With r2SCAN, we obtain for Ni₃Fe (P6₃/mmc, no. 194) a shear modulus of 98.0 GPa, a Young's modulus of 255 GPa, a Poisson ratio of 0.30, a density of 8.89 g/cm³, a hydrostatic bulk modulus of 212 GPa and a universal anisotropy index of 0.20. Calculations on the (010) surface of scandium(III) telluride (Fddd, no. 70) (top layer Sc₂Te₃, then Sc₂Te₃) with r²SCAN+rVV10 yield a tensile surface stress averaged over directions of 0.7 N/m. With r²SCAN + SOC, we obtain for electrons in HfRuIrAl (F-43m) (remark: The undoped crystal's own electrons and holes change the coefficient by 10 μV/K or more up to 10¹⁹ per cm³ at 300 K, up to 10²⁰ at 600 K and up to 10²⁰ at 900 K, and the second set's often at heavier doping and lower temperature too. Those values hang on the gap, and on giving electrons and holes the same relaxation time. HSE06 gives these bands a gap of 0.49 eV) a Seebeck coefficient at 300 K (doping 1e+18 per cm³) of -33 μV/K, a Seebeck coefficient at 300 K (doping 1e+19 per cm³) of -221 μV/K, a Seebeck coefficient at 300 K (doping 1e+20 per cm³) of -204 μV/K and a Seebeck coefficient at 300 K (doping 1e+21 per cm³) of -53 μV/K. Calculations on Al₃AuRu₂ (Cmmm, no. 65) with r2SCAN yield an interband ε2 (0.5 eV) of 14, an interband ε2 (0.75 eV) of 19, an interband ε2 (1 eV) of 23, an interband ε2 (1.25 eV) of 20, an interband ε2 (1.5 eV) of 18 and an interband ε2 (2 eV) of 20. Calculations on Ru₅MoSc₄ (P4/mmm, no. 123) with r2SCAN yield a nearest neighbours (Mo–Ru) of 2.67 Å and a nearest neighbours (Sc–Ru) of 2.70 Å. Calculations on Rb2RuI6 (Fm-3m) with MACE-MPA-0 (machine-learned potential) yield a shear modulus (Hill average) of 3.81 GPa, a Young's modulus (Hill average) of 9.85 GPa, an elastic constant C11 of 11.70 GPa, an elastic constant C12 of 5.93 GPa, an elastic constant C44 of 4.60 GPa and a Poisson's ratio (Hill average) of 0.291. With r²SCAN+U shifted to the HSE06 gap, we obtain for MnLiFr₂O₄ (Cmc2₁, no. 36) a refractive index at long wavelengths of 1.85, an electronic permittivity of 3.41, a refractive index at 589 nm of 1.89, a birefringence at long wavelengths of 0.036, a birefringence at 589 nm of 0.043 and a Abbe number of 25. Calculations on HfSiAs (P4/nmm, no. 129) with r2SCAN yield a density of 8.82 g/cm³, an energy above competing phases of 21 meV/atom, a cohesive energy of 5.38 eV/atom and a states at Fermi level of 0.30 per eV per atom. With PBEsol+D3(BJ), we obtain for InB3P2Sb2 (C2) (remark: doubtful: it includes the strain energy of another functional's geometry) an energy of formation of 0.2 eV per atom. Calculations on Co₂YGeSi (I4mm, no. 107) with r2SCAN yield a mean Bader basin volume (Y) of 14.4 Å³, a mean Bader basin volume (Co) of 13.7 Å³, a mean Bader basin volume (Ge) of 17.9 Å³ and a mean Bader basin volume (Si) of 15.0 Å³. With r2SCAN, we obtain for MoAlSb (I4mm) a field gradient Vzz (Mo) of -4.85 ×10²¹ V/m², a field gradient's asymmetry (Mo) of 0.00, a quadrupole coupling size (Mo) of 2.58 MHz, a highest NQR line (Mo) of 0.774 MHz, a field gradient Vzz (Al) of -0.62 ×10²¹ V/m² and a field gradient's asymmetry (Al) of 0.00. Calculations on MgFe6Sn6 (P6/mmm) with r2SCAN yield a states at the Fermi level of 0.22 per eV per atom. With r²SCAN+rVV10 and r²SCAN, we obtain for Pb₂AgBr₅ (C2/c, no. 15) a hole Frohlich coupling of 5.11, a hole polaron binding of 86 meV and a mean longitudinal polar phonon of 16 meV. Calculations on BiAgY₄S₈ (R3m, no. 160) (at 600 K) with r²SCAN+rVV10 yield a lattice thermal conductivity (a) of 0.93 W/(m K), a lattice thermal conductivity (b) of 0.93 W/(m K) and a lattice thermal conductivity (c) of 0.90 W/(m K). With r2SCAN, we obtain for Ti₆ZrSb₆ (P6/mmm, no. 191) an energy of formation of -0.6 eV per atom. Calculations on HfMnGa5 (P4/mmm) with r2SCAN yield a log moment slope with log volume of 1.61 and a hydrostatic bulk modulus of 95.0 GPa. With r²SCAN+rVV10, we obtain for ErPrH₂Cl₄ (P-6m2, no. 187) (remark: 4f levels left out) an energy above hull of 31 meV/atom and a density of 4.61 g/cm³. With r2SCAN, we obtain for InRh₄Y₅ (P4/mmm, no. 123) an electrons per atom (filled shells, In 5p) of 2.3 and a band centre from the Fermi level (filled shells, In 5p) of -2.12 eV. Calculations on CaAu6Al3 (P1) with r2SCAN yield a resistivity times mean free path along worst axis of 18.8 ×10⁻¹⁶ Ω m². Calculations on zinc sulphide (P3m1, no. 156) with r2SCAN yield an electronic permittivity of 5.42, an ionic permittivity of 3.08, a refractive index of 2.33, a birefringence of 0.006, a reflectance below the gap of 0.159 and an electronic polarisability of 5.57 Å³ per formula unit. In the lab, ZnS (phase not stated) shows an electronic permittivity of 5.2 (optical dielectric constant). In the lab, ZnS (wurtzite, P63mc) shows a size of the birefringence of 0.02. In the lab, ZnS (zincblende, F-43m) shows a refractive index of 2.3. Calculations on ceria (CeO2) (Fm-3m) with r2SCAN yield a mean on site force constant (Ce) of 252 N/m and a mean on site force constant (O) of 139 N/m. With HSE06, we obtain for hafnium-site lithium (Li_Hf) in o-hafnia (Pca2₁, no. 29) (remark: further charges may be stable) a transition level above valence band (-1/-3) of 1.72 eV and a transition level below conduction band (-1/-3) of 4.37 eV. Calculations on CuCo4GaSe8 (F-43m) with r2SCAN yield a distance to the next valence band of 0.00 eV. With r2SCAN, we obtain for InAl₂PBi₂ (P3m1, no. 156) (remark: metallic, and in good metals electrons carry most of the heat; the lattice part leaves out scattering by electrons, so may be too high) a lowest optical phonon at the zone centre (negative if imaginary) of 26.44 cm⁻¹, a mean lattice thermal conductivity at 300 K of 3.077 W/(m K), a lattice thermal conductivity across the c axis at 300 K of 3.677 W/(m K), a lattice thermal conductivity along the c axis at 300 K of 1.877 W/(m K) and a mean lattice thermal conductivity at 300 K with a single isotope of each element of 3.077 W/(m K). With r2SCAN, we obtain for Sc2Pd3Zn (P-3m1) a nearest neighbours (Pd–Zn) of 2.67 Å and a nearest neighbours (Sc–Pd) of 2.69 Å. With HSE06, we obtain for hydrogen at an interstitial site (Hᵢ) in WZn₂O₄ (C2/c, no. 15) a transition level above valence band (+1/0) of 1.40 eV, a transition level below conduction band (+1/0) of 0.47 eV, a transition level above valence band (0/-1) of 1.40 eV and a transition level below conduction band (0/-1) of 0.46 eV. With r²SCAN + SOC, we obtain for SnCdCu₂TeSe₃ (Cm, no. 8) (remark: The undoped crystal's own electrons and holes change the coefficient by 10 μV/K or more up to 10¹⁹ per cm³ at 300 K, up to 10²⁰ at 600 K and up to 10²⁰ at 900 K, and the second set's often at heavier doping and lower temperature too. Those values, of which some even have their sign reversed, hang on the gap, and on giving electrons and holes the same relaxation time. r2SCAN usually makes a gap too narrow. HSE06 gives these bands a gap of 0.53 eV) a undoped Seebeck coefficient with scattering by density of states (300 K) of -67 μV/K, a undoped Seebeck coefficient with scattering by density of states (600 K) of -36 μV/K and a undoped Seebeck coefficient with scattering by density of states (900 K) of -26 μV/K. Calculations on aluminum antimonate (I4₁md, no. 109) (at 300 K) with r2SCAN yield a frequency below which heat is carried (50%) of 97 cm-1 and a frequency below which heat is carried (90%) of 226 cm-1. Calculations on CoCrP (Pnma, no. 62) with r2SCAN yield a volume of 11 Å³ per atom. Calculations on Sn substituting for As (12-fold site) in Ca2Mg5As3N2 (I4/mmm) (1 in 12) with PET-OMat-S (machine-learned potential) yield a substitution energy of 1.4 eV. With r²SCAN+rVV10, we obtain for InRb₂P₂S₇ (C2/m, no. 12) a quadrupole coupling size (In) of 153 MHz and a highest NQR line (In) of 25.4 MHz. Calculations on BaPdAl (Pbcm) with r2SCAN yield an absorption of a small sphere in water (400 to 700 nm) of 23 μm²/μm³ and an absorption of a small sphere in water (700 to 1350 nm) of 4.8 μm²/μm³.